{"formula": "Ag2HgO2", "sg": "P43212", "xc": "r2SCAN shifted to the HSE06 gap", "ordinary refractive index at 589 nm": 2.85, "refractive index along the c axis at 589 nm": 3.06}
{"formula": "MgMn2Sb4O12", "sg": "P1", "xc": "r2SCAN+U shifted to the HSE06 gap", "589 nm refractive index along an indicatrix axis inclined at 47° to b": 1.98, "RI at 589 nm (26° from the c axis)": 2.04, "n (λ = 589 nm, E at 50° to a)": 2.07}
{"formula": "Sr3GaP3", "sg": "Cmce", "xc": "r2SCAN+rVV10 shifted to the HSE06 gap", "RI at 589 nm (along a)": 3.43, "refractive index along the b axis at 589 nm": 3.15, "refractive index along the c axis at 589 nm": 3.23}
{"formula": "Ag3RbS2", "sg": "C2/m", "xc": "r2SCAN shifted to the HSE06 gap", "refractive index along the b axis at 589 nm": 2.63, "RI (589 nm, ⊥ bc plane)": 2.64, "refractive index along the c axis at 589 nm": 2.81}